Computed values

Crystal & Space group & Case & Functional & Remark & Result \\
\hline
orthorhombic Cd₂GeP₄ & No. 62 & hole-type charge carriers & r2SCAN + SOC & The undoped crystal's own electrons and holes change the coefficient by 10 μV/K or more up to 10¹⁸ per cm³ at 900 K, and the second set's often at heavier doping and lower temperature too. Those values hang on the gap, and on giving electrons and holes the same relaxation time. r2SCAN usually makes a gap too narrow. HSE06 gives these bands a gap of 1.26 eV & peak thermoelectric power factor per relaxation time at 300 K 7.3 ×10¹⁰ W/(m K² s); peak thermoelectric power factor per relaxation time at 600 K 21 ×10¹⁰ W/(m K² s); peak thermoelectric power factor per relaxation time at 900 K 37 ×10¹⁰ W/(m K² s) \\
cubic BaLa₂O₄ & No. 227 & free carriers (electrons) & r2SCAN + SOC & - & peak thermoelectric power factor per relaxation time at 300 K 6.3 ×10¹⁰ W/(m K² s); peak thermoelectric power factor per relaxation time at 600 K 22 ×10¹⁰ W/(m K² s); peak thermoelectric power factor per relaxation time at 900 K 42 ×10¹⁰ W/(m K² s) \\
orthorhombic Na₂AuBi & No. 63 & hole-type charge carriers & r2SCAN + SOC & The undoped crystal's own electrons and holes change the coefficient by 10 μV/K or more up to 10¹⁸ per cm³ at 300 K, up to 10¹⁹ at 600 K and up to 10²⁰ at 900 K, and the second set's often at heavier doping and lower temperature too. Those values hang on the gap, and on giving electrons and holes the same relaxation time. r2SCAN usually makes a gap too narrow. HSE06 gives these bands a gap of 0.39 eV & peak thermoelectric power factor per relaxation time at 300 K 17 ×10¹⁰ W/(m K² s); peak thermoelectric power factor per relaxation time at 600 K 40 ×10¹⁰ W/(m K² s); peak thermoelectric power factor per relaxation time at 900 K 61 ×10¹⁰ W/(m K² s) \\
orthorhombic Ca₂PdF₆ & No. 64 & hole-type charge carriers & HSE06 + SOC & The holes are so heavy that they may hop rather than move in bands, which the calculation assumes & peak thermoelectric power factor per relaxation time at 600 K 0.90 ×10¹⁰ W/(m K² s); peak thermoelectric power factor per relaxation time at 900 K 0.61 ×10¹⁰ W/(m K² s) \\
triclinic SrCaAl₂Si₂N₆ & No. 1 & free carriers (electrons) & r2SCAN + SOC & - & peak thermoelectric power factor per relaxation time at 300 K 8.5 ×10¹⁰ W/(m K² s); peak thermoelectric power factor per relaxation time at 600 K 24 ×10¹⁰ W/(m K² s); peak thermoelectric power factor per relaxation time at 900 K 43 ×10¹⁰ W/(m K² s) \\
triclinic C₂H₁₈N₈O₈P₂ & No. 2 & free carriers (electrons) & r2SCAN + SOC & - & peak thermoelectric power factor per relaxation time at 300 K 4.0 ×10¹⁰ W/(m K² s); peak thermoelectric power factor per relaxation time at 600 K 9.8 ×10¹⁰ W/(m K² s); peak thermoelectric power factor per relaxation time at 900 K 13 ×10¹⁰ W/(m K² s) \\
sulvanite-type copper tantalum selenide & - & hole-type charge carriers & r2SCAN + SOC & - & peak thermoelectric power factor per relaxation time at 300 K 13 ×10¹⁰ W/(m K² s); peak thermoelectric power factor per relaxation time at 600 K 36 ×10¹⁰ W/(m K² s); peak thermoelectric power factor per relaxation time at 900 K 55 ×10¹⁰ W/(m K² s) \\
monoclinic lanthanum vanadate & No. 14 & hole-type charge carriers & r2SCAN + SOC & - & peak thermoelectric power factor per relaxation time at 300 K 6.3 ×10¹⁰ W/(m K² s); peak thermoelectric power factor per relaxation time at 600 K 8.0 ×10¹⁰ W/(m K² s); peak thermoelectric power factor per relaxation time at 900 K 8.6 ×10¹⁰ W/(m K² s) \\
monoclinic RuSbS & No. 14 & hole-type charge carriers & HSE06 + SOC & - & peak thermoelectric power factor per relaxation time at 300 K 17 ×10¹⁰ W/(m K² s); peak thermoelectric power factor per relaxation time at 600 K 42 ×10¹⁰ W/(m K² s); peak thermoelectric power factor per relaxation time at 900 K 57 ×10¹⁰ W/(m K² s) \\
cubic Cs₂CdFe(CN)₆ & No. 225 & hole-type charge carriers & r2SCAN + SOC & The holes are so heavy that they may hop rather than move in bands, which the calculation assumes & peak thermoelectric power factor per relaxation time at 300 K 11 ×10¹⁰ W/(m K² s); peak thermoelectric power factor per relaxation time at 600 K 11 ×10¹⁰ W/(m K² s); peak thermoelectric power factor per relaxation time at 900 K 9.0 ×10¹⁰ W/(m K² s) \\
Ba2BiVO6 & Cmc21 & holes & HSE06 + SOC & - & peak thermoelectric power factor per relaxation time at 300 K 8.1 ×10¹⁰ W/(m K² s); peak thermoelectric power factor per relaxation time at 600 K 12 ×10¹⁰ W/(m K² s); peak thermoelectric power factor per relaxation time at 900 K 15 ×10¹⁰ W/(m K² s) \\
CaThBr6 & Pmma & holes & r2SCAN + SOC & - & peak thermoelectric power factor per relaxation time at 300 K 4.4 ×10¹⁰ W/(m K² s); peak thermoelectric power factor per relaxation time at 600 K 7.9 ×10¹⁰ W/(m K² s); peak thermoelectric power factor per relaxation time at 900 K 10 ×10¹⁰ W/(m K² s) \\
K2TiSi6O15 & P-1 & electrons & r2SCAN + SOC & The electrons are so heavy that they may hop rather than move in bands, which the calculation assumes & peak thermoelectric power factor per relaxation time at 300 K 1.2 ×10¹⁰ W/(m K² s); peak thermoelectric power factor per relaxation time at 600 K 0.95 ×10¹⁰ W/(m K² s); peak thermoelectric power factor per relaxation time at 900 K 0.84 ×10¹⁰ W/(m K² s) \\
Ca5Al2Sb6 & Pbam & electrons & HSE06 + SOC & - & peak thermoelectric power factor per relaxation time at 300 K 8.0 ×10¹⁰ W/(m K² s); peak thermoelectric power factor per relaxation time at 600 K 14 ×10¹⁰ W/(m K² s); peak thermoelectric power factor per relaxation time at 900 K 18 ×10¹⁰ W/(m K² s) \\
hexagonal PrAgSn & No. 186 & hole-type charge carriers & r2SCAN + SOC & The undoped crystal's own electrons and holes change the coefficient by 10 μV/K or more up to 10²⁰ per cm³ at 300 K, up to 10²⁰ at 600 K and up to 10²⁰ at 900 K, and the second set's often at heavier doping and lower temperature too. Those values, of which some even have their sign reversed, hang on the overlap, and on giving electrons and holes the same relaxation time. r2SCAN can close a real gap. In the DFT code and without spin-orbit coupling, HSE06 gives these bands no gap & peak thermoelectric power factor per relaxation time at 300 K 1.8 ×10¹⁰ W/(m K² s); peak thermoelectric power factor per relaxation time at 600 K 6.5 ×10¹⁰ W/(m K² s); peak thermoelectric power factor per relaxation time at 900 K 11 ×10¹⁰ W/(m K² s) \\
monoclinic CaBeB₂O₅ & No. 14 & free carriers (electrons) & r2SCAN + SOC & - & maximum PF/τ at 600 K with a Seebeck coefficient of at least 100 μV/K in magnitude 11 ×10¹⁰ W/(m K² s) \\